Simulation summary

PBE predicts that MgCu2Al (#225) has a unit cell volume (16 atoms) of 228.3 Å³ and a volume per atom of 14.27 Å³.
HISS predicts that Ti4Cr4C3N (#107) has a unit cell volume (24 atoms) of 248.7 Å³.
r²SCAN gives HgP (#166) a unit cell volume (hexagonal axes, 12 atoms) of 290.0 Å³.
LDA gives WPt2Ni (#47) a unit cell volume (Z = 1) of 55.05 Å³ and a volume per atom of 13.76 Å³.
HSE06+D3 gives Pb2SeI2 (R-3m) a unit cell volume (hexagonal axes, 15 atoms) of 523.2 Å³ and a volume per atom of 34.88 Å³.
rVV10 predicts that Y2In2Se5S (#8) has a unit cell volume (20 atoms) of 578.6 Å³.
PBE gives Ba3Mg2Hf3Bi10 (#38) a unit cell volume of 1109 Å³, a number of formula units Z of 2 and a volume per atom of 30.81 Å³.
rVV10 gives Al2GaP3Ge3S3 (P31m) a unit cell volume of 271.6 Å³, a number of atoms in the cell of 12 and a volume per atom of 22.63 Å³.